Computed values

Li6Be2O5 (C2) | G0W0@r2SCAN | least direct gap by G0W0 from r2SCAN 8.69 eV | excess of the least direct gap over the band gap by G0W0 from r2SCAN 0.04 eV
CdIn2GeN4 (I-42m), start: r²SCAN | G0W0@r2SCAN | least direct gap by G0W0 from r2SCAN 1.04 eV | excess of the least direct gap over the band gap by G0W0 from r2SCAN 0.00 eV
spinel cadmium aluminum oxide | G0W0@r2SCAN | least direct gap by G0W0 from r2SCAN 5.44 eV | excess of the least direct gap over the band gap by G0W0 from r2SCAN 0.00 eV
K2TeS2 (Cmc21), start: r²SCAN | G0W0@r2SCAN | least direct gap by G0W0 from r2SCAN 2.35 eV | excess of the least direct gap over the band gap by G0W0 from r2SCAN 0.10 eV